Computed values

Formula	Space group	Case	Functional	Remark	Result
iron(IV) fluoride	#19	-	r2SCAN+U	-	formation energy -2.07 eV/atom
Zn4AuPd3	#123	-	DFT (r2SCAN)	-	elastic constant (C11) 198 GPa; elastic constant (C12) 122 GPa; elastic constant (C13) 143 GPa; elastic constant (C33) 163 GPa; elastic constant (C44) 70.2 GPa; elastic constant (C66) 53.9 GPa
CsKAu4P2	I-4m2	-	r2SCAN+rVV10	-	field gradient Vzz (Cs) 8.65 ×10²¹ V/m²; field gradient's asymmetry (Cs) 0.00; quadrupole coupling size (Cs) 0.718 MHz; highest NQR line (Cs) 0.154 MHz; field gradient Vzz (K) 1.45 ×10²¹ V/m²; field gradient's asymmetry (K) 0.00
Ir2Ni	#63	-	DFT (r2SCAN)	-	sizes of spin moments (with spin-orbit coupling, Ni) 0.17 μB
Zn(NH3)CO3	#33	-	DFT (r2SCAN)	-	powder d 0.55 pm/V; largest d with pump and harmonic polarised alike 0.86 pm/V; Miller ratio 0.180 pm/V
Rb2Se2	#189	point defect V_{Rb}, Wyckoff position 3g (0.65, 0, 0.5)	r2SCAN+rVV10 with HSE06 band edges	further charges may be stable	transition level above valence band (0/-1) 1.19 eV; transition level below conduction band (0/-1) 0.68 eV
RhYbF6	#225	-	DFT (r2SCAN)	-	field gradient Vzz (Rh) 0.86 ×10²¹ V/m²; field gradient's asymmetry (Rh) 0.00; field gradient Vzz (F) 15.9 ×10²¹ V/m²; field gradient's asymmetry (F) 0.03
FeCr3Zr2	#38	-	DFT (r2SCAN)	metallic, and in good metals electrons carry most of the heat	bulk over shear modulus 1.75; longitudinal sound speed 4.71 km/s; transverse sound speed 2.68 km/s; mean sound speed 2.98 km/s; Debye temperature 351 K; minimum lattice thermal conductivity 0.88 W/(m K)